rVV10 gives Zn3GaAlS6 [R3m] a unit cell volume (hexagonal axes, 33 atoms) of 664.6 Å³ and a volume per atom of 20.14 Å³. DFT (r2SCAN) gives Nb3Ti3Ge2Si [P-62m] a unit cell volume (9 atoms) of 146.1 Å³ and a volume per atom of 16.23 Å³. MACE-MPA-0 (machine-learned potential) predicts that AgCs3Ge4 [Pmmn, #59] has a unit cell volume of 614.2 Å³ and a number of formula units Z of 2. DFT (r2SCAN) predicts that K2FeP2S6 [P21/c] has a unit cell volume (Z = 2) of 541.0 Å³ and a volume per atom of 24.59 Å³. DFT (r2SCAN) gives Pb18InTi8Zr24C16As [P3m1, #156] a unit cell volume (Z = 1) of 1276 Å³ and a volume per atom of 18.76 Å³. r2SCAN+rVV10 gives TiBr2 [P-3m1] a unit cell volume (Z = 1) of 77.88 Å³ and a volume per atom of 25.96 Å³. DFT (LDA) predicts that SrGe2Se3 [P-3m1, #164] has a unit cell volume of 143.2 Å³, a number of atoms in the cell of 6 and a volume per atom of 23.86 Å³. HISS gives AlGaCu [F-43m, #216] a unit cell volume (12 atoms) of 188.2 Å³.